Simulation summary

Crystal  Space group  Method  Result
Hf4FeCo2  R-3m  r²SCAN  iron electric field gradient (Vzz) 0.39 ×10²¹ V/m²; EFG asymmetry parameter η at the Fe site 0.26; cobalt electric field gradient (Vzz) 0.58 ×10²¹ V/m²; EFG asymmetry parameter η at the Co site 0.76; magnitude of CQ(Co) 5.89 MHz; highest Co NQR frequency 1.18 MHz
ZrCuSi  I4/mmm  r²SCAN  zirconium electric field gradient (Vzz) 0.26 ×10²¹ V/m²; EFG asymmetry parameter η at the Zr site 0.00; magnitude of CQ(Zr) 1.12 MHz; highest Zr NQR frequency 0.335 MHz; copper electric field gradient (Vzz) 1.79 ×10²¹ V/m²; EFG asymmetry parameter η at the Cu site 0.38
CuInZr  P63mc  r²SCAN  zirconium electric field gradient (Vzz) -8.17 ×10²¹ V/m²; EFG asymmetry parameter η at the Zr site 0.00; magnitude of CQ(Zr) 34.8 MHz; highest Zr NQR frequency 10.4 MHz; copper electric field gradient (Vzz) 0.16 ×10²¹ V/m²; EFG asymmetry parameter η at the Cu site 0.00
RbTl2Sn2Cl7  Imm2  r2SCAN+rVV10  tin electric field gradient (Vzz) -11.7 ×10²¹ V/m²; EFG asymmetry parameter η at the Sn site 0.36
AlPd4YZn2  R-3m  r²SCAN  aluminum electric field gradient (Vzz) -1.36 ×10²¹ V/m²; EFG asymmetry parameter η at the Al site 0.00; magnitude of CQ(Al) 4.84 MHz; highest Al NQR frequency 1.45 MHz
NbV2O7  Pa-3  r2SCAN+U  niobium electric field gradient (Vzz) 0.71 ×10²¹ V/m²; EFG asymmetry parameter η at the Nb site 0.00; magnitude of CQ(Nb) 5.48 MHz; highest Nb NQR frequency 0.914 MHz; vanadium electric field gradient (Vzz) 1.49 ×10²¹ V/m²; EFG asymmetry parameter η at the V site 0.00
Mg3Rh3Bi  R-3m  r²SCAN  magnesium electric field gradient (Vzz) 2.53 ×10²¹ V/m²; EFG asymmetry parameter η at the Mg site 0.39; magnitude of CQ(Mg) 12.2 MHz; highest Mg NQR frequency 3.55 MHz; rhodium electric field gradient (Vzz) -3.58 ×10²¹ V/m²; EFG asymmetry parameter η at the Rh site 0.85
Cl6Cs2RbTl3  C2/m  r2SCAN+rVV10  cesium electric field gradient (Vzz) -2.21 ×10²¹ V/m²; EFG asymmetry parameter η at the Cs site 0.39; magnitude of CQ(Cs) 0.183 MHz; highest Cs NQR frequency 0.039 MHz; rubidium electric field gradient (Vzz) -2.18 ×10²¹ V/m²; EFG asymmetry parameter η at the Rb site 0.46